{"compound": "orthorhombic Mg1 Ni2 Pd2 Pt4", "space_group": "#44", "method": "PBEsol", "cell volume (18 atoms) [Å³]": 251.4}
{"compound": "CaHfS3", "space_group": "Cmcm", "method": "PBEsol", "cell volume [Å³]": 411.8, "number of atoms in the cell": 20}
{"compound": "rhombohedral Al1 Hf1 Na1 O6 Pb1", "space_group": "#146", "method": "r2SCAN", "cell volume (hexagonal axes, 30 atoms) [Å³]": 355.5}
{"compound": "rhombohedral Fe2 Ni5", "space_group": "#166", "method": "EAM (force field)", "cell volume (hexagonal axes, Z = 3) [Å³]": 232.7, "volume per atom [Å³]": 11.08}
{"compound": "rhombohedral Cu1 F12 Li6 V1", "space_group": "#148", "method": "PBE+U", "cell volume (hexagonal axes) [Å³]": 659.4, "number of atoms in the cell": 60}
{"compound": "rhombohedral Co7 Mo3 Nb3", "space_group": "#160", "method": "MACE-MPA-0 (machine-learned potential)", "cell volume (hexagonal axes, 39 atoms) [Å³]": 512.5}
{"compound": "tetragonal Ca1 H2 Pd3", "space_group": "#123", "method": "r2SCAN", "cell volume (Z = 1) [Å³]": 72.96, "volume per atom [Å³]": 12.16}
{"compound": "SrRu2Ge2", "space_group": "I4/mmm", "method": "BLYP", "cell volume (10 atoms) [Å³]": 209.7}
{"compound": "tetragonal Ba4 Bi1 Br1 S1 Te1", "space_group": "#119", "method": "r2SCAN", "cell volume (16 atoms) [Å³]": 653.7}
{"compound": "MgSc3Ru2Ir2Zn4", "space_group": "Cm", "method": "r2SCAN", "cell volume (24 atoms) [Å³]": 373.7}
{"compound": "orthorhombic Lu1 O6 Rb1 Ti2", "space_group": "#38", "method": "PBE", "cell volume [Å³]": 250.6, "number of formula units Z": 2}
{"compound": "Sr2SnI6", "space_group": "C2/m", "method": "HSE06+D3(BJ)", "cell volume [Å³]": 752.0, "number of atoms in the cell": 18, "volume per atom [Å³]": 41.78}
{"compound": "rhombohedral Ge1 Sc2 Se2 Te2", "space_group": "#166", "method": "SevenNet-l3i5 (machine-learned potential)", "cell volume (hexagonal axes, 21 atoms) [Å³]": 625.5, "volume per atom [Å³]": 29.79}
{"compound": "tetragonal Cd1 O2 Zn1", "space_group": "#141", "method": "PBEsol", "cell volume [Å³]": 183.7, "number of formula units Z": 4}
{"compound": "cubic perovskite PbSnO3", "space_group": "Pm-3m", "method": "BLYP", "cell volume [Å³]": 75.09, "number of formula units Z": 1}
{"compound": "orthorhombic Si1 Sn1", "space_group": "#25", "method": "PET-OMat-S (machine-learned potential)", "cell volume [Å³]": 222.7, "number of formula units Z": 4}